Calculated properties

ZrHf₂Sb (space group Cmcm) by r²SCAN → plasma frequency 3.61 eV, rms Fermi velocity 3.83 ×10⁵ m/s, resistivity times mean free path 15.2 ×10⁻¹⁶ Ω m², lowest plasma frequency 2.44 eV, highest plasma frequency 4.28 eV, resistivity times mean free path along best axis 11.1 ×10⁻¹⁶ Ω m²